YCrMnSi2 [I-4m2] | DFT (r2SCAN) | electric field gradient (EFG) V$_{zz}$ at yttrium nuclei: -1.90 ×10²¹ V/m² | Y quadrupolar asymmetry parameter η$_Q$: 0.00 | electric field gradient (EFG) V$_{zz}$ at chromium nuclei: 1.95 ×10²¹ V/m² | Cr quadrupolar asymmetry parameter η$_Q$: 0.00 | absolute value of the nuclear quadrupole coupling constant of chromium: 7.07 MHz | highest ν$_{NQR}$(Cr): 3.53 MHz
trigonal Sr$_3$Cu$_2$Cd$_2$P$_4$ [P-3m1] | DFT (r2SCAN) | electric field gradient (EFG) V$_{zz}$ at copper nuclei: 10.6 ×10²¹ V/m² | Cu quadrupolar asymmetry parameter η$_Q$: 0.00 | absolute value of the nuclear quadrupole coupling constant of copper: 56.2 MHz | highest ν$_{NQR}$(Cu): 28.1 MHz | electric field gradient (EFG) V$_{zz}$ at cadmium nuclei: 6.43 ×10²¹ V/m² | Cd quadrupolar asymmetry parameter η$_Q$: 0.00
orthorhombic C$_5$H$_5$BrClN [Pca2$_1$] | r2SCAN+rVV10 | electric field gradient (EFG) V$_{zz}$ at nitrogen nuclei: 2.80 ×10²¹ V/m² | N quadrupolar asymmetry parameter η$_Q$: 0.40 | absolute value of the nuclear quadrupole coupling constant of nitrogen: 1.38 MHz | highest ν$_{NQR}$(N): 1.17 MHz | electric field gradient (EFG) V$_{zz}$ at bromine nuclei: 81.0 ×10²¹ V/m² | Br quadrupolar asymmetry parameter η$_Q$: 0.13
tetragonal TlAg$_2$InTe$_4$ [I-4] | r2SCAN+rVV10 | electric field gradient (EFG) V$_{zz}$ at thallium nuclei: -0.87 ×10²¹ V/m² | Tl quadrupolar asymmetry parameter η$_Q$: 0.00 | electric field gradient (EFG) V$_{zz}$ at indium nuclei: 0.29 ×10²¹ V/m² | In quadrupolar asymmetry parameter η$_Q$: 0.00 | absolute value of the nuclear quadrupole coupling constant of indium: 5.38 MHz | highest ν$_{NQR}$(In): 0.897 MHz
Cu3Al [I4/mmm] | DFT (r2SCAN) | electric field gradient (EFG) V$_{zz}$ at aluminum nuclei: -0.05 ×10²¹ V/m² | Al quadrupolar asymmetry parameter η$_Q$: 0.28 | absolute value of the nuclear quadrupole coupling constant of aluminum: 0.172 MHz | highest ν$_{NQR}$(Al): 0.051 MHz
PbIF [P4/nmm] | r2SCAN+rVV10 | electric field gradient (EFG) V$_{zz}$ at lead nuclei: 10.5 ×10²¹ V/m² | Pb quadrupolar asymmetry parameter η$_Q$: 0.00 | electric field gradient (EFG) V$_{zz}$ at iodine nuclei: -8.99 ×10²¹ V/m² | I quadrupolar asymmetry parameter η$_Q$: 0.00 | absolute value of the nuclear quadrupole coupling constant of iodine: 150 MHz | highest ν$_{NQR}$(I): 44.9 MHz
trigonal AgNiRuF$_6$ [P-31c] | r2SCAN+U | electric field gradient (EFG) V$_{zz}$ at silver nuclei: -2.98 ×10²¹ V/m² | Ag quadrupolar asymmetry parameter η$_Q$: 0.00 | electric field gradient (EFG) V$_{zz}$ at nickel nuclei: 0.31 ×10²¹ V/m² | Ni quadrupolar asymmetry parameter η$_Q$: 0.00 | absolute value of the nuclear quadrupole coupling constant of nickel: 1.20 MHz | highest ν$_{NQR}$(Ni): 0.601 MHz
Mn4Zn5Ga2 [P2/m] | DFT (r2SCAN) | electric field gradient (EFG) V$_{zz}$ at gallium nuclei: 3.64 ×10²¹ V/m² | Ga quadrupolar asymmetry parameter η$_Q$: 0.82 | absolute value of the nuclear quadrupole coupling constant of gallium: 15.0 MHz | highest ν$_{NQR}$(Ga): 8.32 MHz
tetragonal SrCdF$_4$ [I4$_1$/a] | DFT (r2SCAN) | electric field gradient (EFG) V$_{zz}$ at fluorine nuclei: 3.27 ×10²¹ V/m² | F quadrupolar asymmetry parameter η$_Q$: 0.82
monoclinic Ba$_8$In$_2$Ga [C2/m] | DFT (r2SCAN) | electric field gradient (EFG) V$_{zz}$ at indium nuclei: -8.04 ×10²¹ V/m² | In quadrupolar asymmetry parameter η$_Q$: 0.61 | absolute value of the nuclear quadrupole coupling constant of indium: 150 MHz | highest ν$_{NQR}$(In): 24.2 MHz | electric field gradient (EFG) V$_{zz}$ at gallium nuclei: 2.45 ×10²¹ V/m² | Ga quadrupolar asymmetry parameter η$_Q$: 0.05
monoclinic BaCaAgF$_7$ [P2$_1$/c] | DFT (r2SCAN) | electric field gradient (EFG) V$_{zz}$ at calcium nuclei: 2.07 ×10²¹ V/m² | Ca quadrupolar asymmetry parameter η$_Q$: 0.37 | absolute value of the nuclear quadrupole coupling constant of calcium: 2.04 MHz | highest ν$_{NQR}$(Ca): 0.432 MHz
KAc(CN2)2 [I422] | DFT (r2SCAN) | electric field gradient (EFG) V$_{zz}$ at carbon nuclei: -4.22 ×10²¹ V/m² | C quadrupolar asymmetry parameter η$_Q$: 0.00 | electric field gradient (EFG) V$_{zz}$ at nitrogen nuclei: 0.91 ×10²¹ V/m² | N quadrupolar asymmetry parameter η$_Q$: 0.75 | absolute value of the nuclear quadrupole coupling constant of nitrogen: 0.448 MHz | highest ν$_{NQR}$(N): 0.420 MHz